Crystal & Symmetry & Method & Remark & Result \\
\hline
BaFeAsO$_{6}$ & P312, #149 & MACE-MPA-0 (machine-learned potential) & not the ground state & unit-cell volume 130.6 Å³; number of atoms in the cell 9 \\
LiTlTe$_{2}$ & I-42d, #122 & PET-MAD-S 1.6 (machine-learned potential) & - & cell volume 544.7 Å³; number of atoms in the cell 16; volume per atom 34.04 Å³ \\